{"formula": "Al5Ga3P6Sb2", "sg": "#8", "xc": "HLE17", "hole effective mass (harmonic mean over directions) [m_e]": 0.299}
{"formula": "β-Al0.25Ga1.75O3/β-Ga2O3 on β-AlGaO3(−201)", "xc": "a dielectric-dependent hybrid + spin-orbit coupling", "CBO (β-Ga2O3 − β-Al0.25Ga1.75O3) [eV]": -0.176, "calculated energy gap of β-Al0.25Ga1.75O3 [eV]": 5.46, "calculated energy gap of β-Ga2O3 [eV]": 5.24}
{"formula": "Sc2SbSe", "sg": "#166", "xc": "DFT (r2SCAN)", "a-axis lattice constant [Å]": 4.001, "unit-cell parameter c [Å]": 19.77, "density [g/cm3]": 5.281, "average distance from each atom to its closest neighbor [Å]": 2.813, "min. Se–1NN distance [Å]": 2.788, "longest Se bond length in the first coordination shell [Å]": 2.788}
{"formula": "HfNiPdPt", "sg": "#47", "xc": "DFT (r2SCAN)", "electronic density of states N(E_F) with SO coupling [per eV per atom]": 0.10}
{"formula": "Ni3Cu2Al", "sg": "#164", "xc": "DFT (r2SCAN)", "mean atoms-in-molecules (AIM) charge on Ni [e]": -0.57, "mean atoms-in-molecules (AIM) charge on Cu [e]": -0.13, "mean atoms-in-molecules (AIM) charge on Al [e]": 1.97}
{"formula": "CaIn2SnN4", "sg": "I-42m", "xc": "DFT (r2SCAN)", "incompressibility [GPa]": 124}
{"formula": "LaAu6", "sg": "#15", "xc": "SevenNet-0 (machine-learned potential)", "lowest zone-centre optic mode frequency (negative when imaginary) [cm^-1]": 17.20}
{"formula": "Mg8In2Ga", "sg": "#12", "xc": "DFT (r2SCAN)", "single-crystal elastic constant C44 [GPa]": 22.2, "single-crystal elastic constant C55 [GPa]": 15.4, "single-crystal elastic constant C66 [GPa]": 23.4, "single-crystal elastic constant C15 [GPa]": 0.1, "single-crystal elastic constant C25 [GPa]": 1.2, "single-crystal elastic constant C35 [GPa]": -0.6}
{"formula": "zinc oxide", "case": "pair made of N on the O site and an O vacancy defect", "xc": "PBE0", "complex binding energy (energy cost of separating the pair) for (N_O–Vac_O)^2+ from N_O^0 + Vac_O^2+ [eV]": 0.24, "complex binding energy (energy cost of separating the pair) for (N_O–Vac_O)^+ from N_O^- + Vac_O^2+ [eV]": 1.09, "complex binding energy (energy cost of separating the pair) for (N_O–Vac_O)^- from N_O^- + Vac_O^0 [eV]": 0.09}
{"formula": "CsHgAsSe3", "sg": "P21/c", "xc": "r²SCAN+rVV10", "hull distance [meV per atom]": 0.0, "cohesive energy (E_coh) [eV atom⁻¹]": 2.72, "density [g/cm3]": 5.60, "energy of formation including the spin-orbit interaction [eV atom⁻¹]": -0.611}
{"formula": "Cs2AuF4", "sg": "P4/mmm", "xc": "DFT (r2SCAN)", "⟨V_Bader⟩(Cs) [Å3]": 34.4, "⟨V_Bader⟩(Au) [Å3]": 22.6, "⟨V_Bader⟩(F) [Å3]": 16.5}
{"formula": "K2AlHF4 (1 0 0)", "sg": "#123", "xc": "DFT (r2SCAN)", "remark": "may be polar", "surface formation energy [J/m2]": 1.26}
{"formula": "Ru3AlSb4", "sg": "#10", "xc": "r²SCAN+rVV10", "magnetic moment [μB per atom]": 0.00}
{"formula": "Ta5Cr (0 1 0)", "sg": "#65", "case": "13.6 Å thick film", "xc": "DFT-PBEsol", "workfunction [eV]": 4.82}
{"formula": "Sr2BiInO6", "sg": "#201", "xc": "DFT (r2SCAN)", "cell volume per atom [Å3/atom]": 14.3}
{"formula": "CdBeSe2", "sg": "#33", "case": "Br on the Se site, Wyckoff position 4a at (0.05, 0.6, 0.66), chemical potentials most favourable to the defect", "xc": "r²SCAN with HSE06 band edges", "remark": "further charges may be stable", "formation energy with the Fermi level at midgap [eV]": 0.45}
{"formula": "Zr3TiGa2", "sg": "#65", "xc": "DFT (r2SCAN)", "maximum sphere-projected spin moment [μ_B]": 1.27}
{"formula": "monoclinic germanium phosphide", "xc": "r²SCAN + spin-orbit coupling", "remark": "The undoped crystal's own electrons and holes change the coefficient by 10 μV/K or more up to 10¹⁹ per cm³ at 900 K, and the second set's often at heavier doping and lower temperature too. Those values hang on the gap, and on giving electrons and holes the same relaxation time. r2SCAN usually makes a gap too narrow. HSE06 gives these bands a gap of 1.10 eV", "Seebeck coefficient α (undoped, direction of maximum σ, T = 600 K) [μV/K]": 448, "Seebeck coefficient α (undoped, direction of maximum σ, T = 900 K) [μV/K]": 292, "undoped Seebeck coefficient along the second-best conducting direction at 600 K [μV/K]": -199, "undoped Seebeck coefficient along the second-best conducting direction at 900 K [μV/K]": -139, "Seebeck coefficient α without doping (third most conductive axis, T = 600 K) [μV/K]": -698, "Seebeck coefficient α without doping (third most conductive axis, T = 900 K) [μV/K]": -562}
{"formula": "WTe2", "sg": "R3m", "case": "electrons", "xc": "r²SCAN + spin-orbit coupling", "remark": "The undoped crystal's own electrons and holes change the coefficient by 10 μV/K or more up to 10¹⁹ per cm³ at 900 K, and the second set's often at heavier doping and lower temperature too. Those values hang on the gap, and on giving electrons and holes the same relaxation time. r2SCAN usually makes a gap too narrow. HSE06 gives these bands a gap of 0.96 eV", "peak thermoelectric power factor per relaxation time at 300 K [×10¹⁰ W/(m K² s)]": 21, "peak thermoelectric power factor per relaxation time at 600 K [×10¹⁰ W/(m K² s)]": 54, "peak thermoelectric power factor per relaxation time at 900 K [×10¹⁰ W/(m K² s)]": 84}
{"formula": "Mn3Cr3O8", "sg": "C2/m", "xc": "r²SCAN+U", "Mn 3d electron count per atom (filled states)": 5.1, "Mn 3d-band center vs. VBM (occupied states) [eV]": -3.00, "Cr 3d electron count per atom (filled states)": 4.1, "Cr 3d-band center vs. VBM (occupied states) [eV]": -2.54, "O 2p electron count per atom (filled states)": 5.1, "O 2p-band center vs. VBM (occupied states) [eV]": -4.09}
{"formula": "Ba3NbF10", "sg": "#63", "xc": "DFT (r2SCAN)", "cell volume per atom [Å3/atom]": 15.7}
{"formula": "CaMgNi4", "sg": "F-43m", "xc": "DFT (r2SCAN)", "principal plasma energy ratio ħω_p,mid/ħω_p,max": 1, "solar absorption efficiency of a flat surface [%]": 35, "light transmittance τ_v of a layer of thickness 200 nm under daylight illumination [%]": 0.00, "plasmonic quality factor −ε_1/ε_2 at 555 nm": 0.61, "555 nm reflectivity [%]": 62, "reflectance difference between polarizations at 555 nm [points]": 0}
{"formula": "LiSi6C6", "sg": "#156", "xc": "DFT (r2SCAN)", "density [g/cm3]": 2.94, "signed distance to the hull of all other phases (positive above) [meV per atom]": 40, "cohesive energy (E_coh) [eV atom⁻¹]": 6.04}
{"formula": "Ga4SnS7", "sg": "#7", "case": "for T = 300 K", "xc": "DFT (r2SCAN)", "phonon frequency at 50% of cumulative κ_lat (grain size 100 nm) [cm^-1]": 34, "phonon frequency at 90% of cumulative κ_lat (grain size 100 nm) [cm^-1]": 181}
{"formula": "NaFeP2O8", "sg": "#2", "xc": "hybrid DFT (HSE06)", "maximum absolute site-projected moment within Fe spheres [μ_B]": 4.10}
{"formula": "La4Hg3Zn", "sg": "#123", "case": "at p = 8 GPa", "xc": "PET-OMat-S (machine-learned potential)", "lowest zone-centre optic mode frequency (negative when imaginary) [cm^-1]": 44.99}
{"formula": "C12H38B4N2O6", "sg": "#2", "xc": "r²SCAN+rVV10", "single-crystal elastic constant C45 [GPa]": -0.6, "single-crystal elastic constant C46 [GPa]": -0.1, "single-crystal elastic constant C56 [GPa]": 0.8}
{"formula": "LiCuZnIn2Te5", "sg": "P1", "xc": "r²SCAN+rVV10", "magnetic moment [μB per atom]": 0.00}
{"formula": "C12H16Cl2N2O", "sg": "P-1", "xc": "r²SCAN+rVV10 shifted to the HSE06 gap", "index of refraction at 589 nm along a principal axis tilted 51° from a": 1.66, "RI at 589 nm (vibration direction 34° from b)": 1.82, "n(589 nm) at 39° from c": 1.90}
{"formula": "Ba2MgCrO6", "sg": "#139", "case": "same cell size and shape as Sr2MgCrO6", "xc": "DFT-PBEsol", "remark": "without LO-TO splitting", "highest Γ-point phonon frequency [cm^-1]": 785}
{"formula": "Be2SiGePSbAs2", "sg": "#1", "xc": "B1WC", "remark": "doubtful: it includes the strain energy of another functional's geometry", "ΔE_mix vs. P1 Be2Ge2PSbAs2 and P1 Be2Si2PSbAs2 [meV per atom]": -1.605}
{"formula": "lithium neodymium tetraphosphate", "sg": "#15", "xc": "DFT (r2SCAN)", "remark": "without LO-TO splitting", "highest Γ-point phonon frequency [cm^-1]": 1316}